DFT results

crystal	space group	functional	result
Pt10CdSbSi2	I4/mmm, No. 139	HSE06	bulk modulus B_0 220 GPa
Ca2AlMoO6	P21/c	HSE06	electronic dielectric constant 4.54; refr. index 2.13; birefringence δ 0.030; sub-gap reflectivity R 0.131; optical polarizability 14.1 Å³ per formula unit
Cs2HAsO4·2H2O	P21/c, No. 14	r2SCAN	formation energy per atom -1.44 eV atom⁻¹
BaPO3	R3m, No. 160	PBEsol	lowest Γ-point phonon frequency excluding acoustic modes (imaginary reported as negative) -31.40 cm^-1
CaLaPt2P2	P-3m1, No. 164	r2SCAN	bulk modulus B_0 108 GPa
La2AgMnSe5	Cmcm, No. 63	r2SCAN	net magnetic moment μ 0.46 Bohr magnetons per atom
LaInS2	P63/mmc, No. 194	r2SCAN+rVV10	formation energy per atom -1.61 eV atom⁻¹
Sr2FeMoO6	P21/c, No. 14	r2SCAN+U	avg. Bader charge (Sr) 1.63 e; avg. Bader charge (Fe) 1.91 e; avg. Bader charge (Mo) 2.65 e; avg. Bader charge (O) -1.30 e